crystal  symmetry  method  result
NbCoGa  P63/mmc  r2SCAN  Nb 4d orbital occupancy per atom 4.3; occupied Nb 4d band centre relative to EF -2.62 eV; Co 3d orbital occupancy per atom 7.8; occupied Co 3d band centre relative to EF -2.13 eV; Ga 4s orbital occupancy per atom 1.1; occupied Ga 4s band centre relative to EF -7.38 eV
TiCu4ZnGa2  P4/mmm  r2SCAN  Ti 3d orbital occupancy per atom 3.0; occupied Ti 3d band centre relative to EF -1.85 eV; Cu 3d orbital occupancy per atom 9.7; occupied Cu 3d band centre relative to EF -3.65 eV; Zn 3d orbital occupancy per atom 10; occupied Zn 3d band centre relative to EF -8.03 eV
Pu2BrCl4  R-3m  r2SCAN+U  Pu 6d orbital occupancy per atom 1.2; Pu 5f orbital occupancy per atom 5.6; occupied Pu 5f band centre relative to EF -1.38 eV; Br 4p orbital occupancy per atom 5.3; occupied Br 4p band centre relative to EF -3.59 eV; Cl 3p orbital occupancy per atom 5.4
CuMgBa  I4/mmm  r2SCAN  Ba 5p orbital occupancy per atom 6.0; occupied Ba 5p band centre relative to EF -14.22 eV; Cu 3d orbital occupancy per atom 9.9; occupied Cu 3d band centre relative to EF -2.89 eV